First-principles data

| Crystal | Symmetry | experiment | Theory | Remark | Enthalpy of formation [eV/atom] |
|---|---|---|---|---|---|
| ZnCd2S2Se | Imm2 | - | vdW-DF2 | - | -0.75 |
| LiCrH4 | No. 141 | - | r²SCAN | - | -0.15 |
| alpha-Mg3Bi2 | No. 164 | formation enthalpy = -36.5 kcal/mol | revTPSS | - | -0.24 |
| La2Rh2Zn15 | No. 166 | - | r²SCAN | - | -0.36 |
| SrCaCdBiAs | Cmc21 | - | r2SCAN+rVV10 | - | -1.01 |
| YSeF | No. 129 | - | LDA | doubtful: it includes the strain energy of another functional's geometry | -3.07 |
| ordered Ti0.5Hf0.5B | No. 38 | - | r2SCAN+rVV10 | - | -0.83 |
| Ta4VMn5 | P4/mmm | - | r²SCAN | - | -0.11 |